Computed values

Formula  Space group  Functional  Remark  Resistivity ρ at 300 K [uOhm cm]
TiGeSi  Cmcm, orthorhombic  r2SCAN meta-GGA  -  20
LiBaGe₂  Pnma, orthorhombic  r2SCAN meta-GGA  -  35
La₂AgCuSi₂  P6̄m2, hexagonal  r2SCAN meta-GGA  doubtful  60
Y₃Rh₂PdSn₃  P6̄2m, hexagonal  r2SCAN meta-GGA  -  31